When F5 Na2 Nb1 O1 (space group Cm, no. 8) is calculated with r2SCAN, the energy above hull is 15 meV/atom, the cohesive energy is 4.95 eV/atom and the density is 3.43 g/cm³.